First-principles data

Al$_{2}$Ca$_{2}$O$_{9}$Sn$_{2}$ (No. 60), Sm on the Ca site (Sm$_{\mathrm{Ca}}$), in the growth limit that most favours this defect by r²SCAN with HSE06 band edges (remark: further charges may be stable) => formation energy at the VBM for charge state +1 -3.15 eV, formation energy at the VBM for charge state -1 6.73 eV
InMg$_{2}$N$_{4}$Sb (No. 31), N vacancy (V$_{\mathrm{N}}$), 4b site (0.24, 0.83, 0.12), in equilibrium with the compound's decomposition products by r²SCAN with HSE06 band edges (remark: further charges may be stable) => formation energy at the VBM for charge state +1 -0.45 eV, formation energy at the VBM for charge state 0 1.77 eV